Computed values

Compound & Symmetry & Functional & Result \\
\hline
Ta2NbPt3 & Pmma & r2SCAN & volume of the conventional unit cell 193.9 Å³; number of atoms in the cell 12 \\
Si16BC14N & Pmm2 & r2SCAN & unit-cell volume (Z = 1) 333.1 Å³; volume per atom 10.41 Å³ \\
Co3 Ni3 W2 & #38 & PET-OMat-S (machine-learned potential) & unit cell volume 187.1 Å³; number of atoms in the cell 16 \\
low-temperature germanium disulphide & #43 & r2SCAN & unit cell volume (Z = 24) 1935 Å³; volume per atom 26.87 Å³ \\